| Crystal | Space group | System | Method | Remark | Result |
|---|---|---|---|---|---|
| SrAu2 | Imma | - | r2SCAN meta-GGA | - | energy of formation -0.8 eV/atom |
| Bi7O5F11 | C2 | - | r2SCAN meta-GGA | signs depend on the cell's orientation | ions' part of the Pockels coefficient (r43) -1.61 pm/V; ions' part of the Pockels coefficient (r61) 1.37 pm/V; ions' part of the Pockels coefficient (r52) -0.62 pm/V; ions' part of the Pockels coefficient (r63) -0.19 pm/V; ions' part of the Pockels coefficient (r12) -0.24 pm/V; ions' part of the Pockels coefficient (r32) -0.12 pm/V |
| Cu5Ge | R32 | - | HSEsol | - | lowest optical phonon at the zone centre (negative if imaginary) 102.4 cm⁻¹ |
| RbZn4P3 | P4/mmm | - | r2SCAN meta-GGA | - | electron density of states mass 0.63 m_e; effective density of conduction states at 300 K 1.2e+19 per cm³; distance to the next conduction band 1.17 eV; hole mass 0.66 m_e; hole density of states mass 2.5 m_e; effective density of valence states at 300 K 1e+20 per cm³ |
| EuYRh2B2N2 | P4mm | - | r2SCAN meta-GGA | - | nearest neighbours (B–N) 1.45 Å; nearest neighbours (Rh–B) 2.18 Å; nearest neighbours (Y–N) 2.33 Å; nearest neighbours (Eu–N) 2.38 Å |
| Fe2P-type Mn2P | - | - | r2SCAN meta-GGA | - | electrons per atom (filled shells, Mn 3d) 5.8; band centre from the Fermi level (filled shells, Mn 3d) -2.49 eV; electrons per atom (filled shells, P 3p) 3.9; band centre from the Fermi level (filled shells, P 3p) -5.11 eV |
| Cu3V4S8 | Cm | - | r2SCAN meta-GGA | - | nearest neighbours (Cu–S) 2.20 Å; nearest neighbours (V–S) 2.32 Å |
| Bi2ZnZrO6 | R3 | Pb-for-Bi substitution, 3a position (0, 0, 0), optimal growth conditions for forming this defect | r2SCAN with HSE06 band edges | further charges may be stable | formation energy with Fermi level in mid gap -0.12 eV |
| Heusler MnFe2Al | Fm-3m | (110) facet, thickness t = 6.0 Å | DFT (PBEsol) | not the ground state | work function 4.9 eV |
| La3Co2Ni7 | R-3m | - | r2SCAN meta-GGA | - | net moment 0.0 μB/atom |
| HfNi2Cu | I4/mmm | - | r2SCAN meta-GGA | - | mean Bader charge (Hf) 1.58 e; mean Bader charge (Ni) -0.59 e; mean Bader charge (Cu) -0.39 e |
| HgCdTeSe | R3m | F on Te's site | HSE06 hybrid DFT | - | transition level above valence band (+1/0) 0.40 eV; transition level below conduction band (+1/0) 0.00 eV |
| GdRh3Si2 | P6/mmm | - | r2SCAN meta-GGA | - | resistivity times mean free path along worst axis 41.5 ×10⁻¹⁶ Ω m²; spin polarisation of current 3 % |
| CsK5F6 | C2/m | - | r2SCAN meta-GGA | - | field gradient Vzz (Cs) 1.63 ×10²¹ V/m²; field gradient's asymmetry (Cs) 0.50; quadrupole coupling size (Cs) 0.135 MHz; highest NQR line (Cs) 0.028 MHz |
| Cs3H2F | P-3m1 | - | DFT-LDA | - | hole mass (harmonic mean over directions) 1.470 m_e; median energy of the optical transitions 7.676 eV |
| YAgSi | P-62m | holes in the valence band | HSE06 + spin-orbit coupling | - | Seebeck coefficient at 900 K (doping 1e+18 per cm³) -13 μV/K; Seebeck coefficient at 900 K (doping 1e+19 per cm³) -12 μV/K; Seebeck coefficient at 900 K (doping 1e+20 per cm³) -3 μV/K; Seebeck coefficient at 900 K (doping 1e+21 per cm³) 63 μV/K |
| MoPt2Se6 | C2/m | - | DFT-LDA | - | theoretical band gap 0.0 eV |
| Cu3Ag2Au2 | C2/m | - | r2SCAN meta-GGA | - | resistivity times mean free path along worst axis 10.3 ×10⁻¹⁶ Ω m² |
| C12H24HgI2O6 | C2/m | - | r2SCAN+rVV10 shifted to the HSE06 gap | - | refractive index at 589 nm (along b) 1.69; refractive index at 589 nm (at 34° from a) 1.69; refractive index at 589 nm (at 12° from c) 1.89 |
| rock-salt CdS | Fm-3m | [001] axis strained by +4.5%, remaining dimensions unchanged | DFT (PBEsol) | - | lowest optical phonon at the zone centre (negative if imaginary) -25.32 cm⁻¹ |
| LiGdSi2N4 | Pc | - | r2SCAN meta-GGA | - | energy of formation -1.4 eV/atom |
| CuSn2 | Fm-3m | - | r2SCAN+rVV10 | doubtful | density of states within about 0.2 eV of the Fermi level 0.447 states/eV per atom; mean Fermi velocity 10.87 10⁵ m/s |
| FeRh2Ir9 | P4/mmm | - | r2SCAN meta-GGA | - | log moment slope with log volume 0.89; hydrostatic bulk modulus 336 GPa |
| Sr2YRh4Sn3 | P-4m2 | (001) facet, terminated by half a layer of Sr over Rh | r2SCAN meta-GGA | - | work function 2.8 eV |
| I4/mcm Pt3Ge(112) on P21/c Pb2O3(100) | - | - | r2SCAN+rVV10 | - | shortest distance across 1.76 Å; interface dipole 0.636 eV |
| GdTixAl1−xO3 (x = 0.75) | Pnma | configurationally random alloy | r2SCAN+U | - | mixing energy 12.8 meV/atom; interaction parameter 0.342 eV per shared site; net spin moment 1.25 μB/atom; density 7.14 g/cm³; volume above Vegard's law 0.4 % |
| Ag3Sn5Bi2 | P3m1 | - | r2SCAN+rVV10 | - | volume 30 Å³/atom |
| glassy N-Si (42.9 at.% Si, balance N) | - | interstitial Au atom | HSE06 hybrid DFT | this method failed its lab check in oxides; a learned potential made the glass | standard deviation over sites of the transition level above valence band (+2/+1) 0.19 eV; standard deviation over sites of the transition level above valence band (+1/0) 0.37 eV; standard deviation over sites of the transition level above valence band (0/-1) 0.62 eV; standard deviation over sites of the transition level above valence band (+1/-1) 0.47 eV |
| V2FePd5 | Pbam | - | r2SCAN meta-GGA | - | magnetisation 0.071 T; spin polarisation at Fermi level 75 % |
| NiPd2Ag | P4/mmm | - | r2SCAN meta-GGA | - | permittivity at 633 nm (ε1) -12; permittivity at 633 nm (ε2) 19 |
| Ba2GaSbO6 | Fm-3m | for T = 300 K | r2SCAN meta-GGA | - | lattice thermal conductivity 7.1 W/(m K); isotopically pure lattice thermal conductivity 7.1 W/(m K); lattice thermal conductivity in 100 nm grains 5.0 W/(m K); lattice thermal diffusivity 2.7 mm²/s; isochoric heat capacity 2.60 MJ/(m³ K); heat capacity weighted anharmonic linewidth percent of frequency 2.2 |
| NiAs-type SnCu | P63/mmc | - | PET-OMAD-S (machine-learned potential) | - | lowest optical phonon at the zone centre (negative if imaginary) 117.2 cm⁻¹ |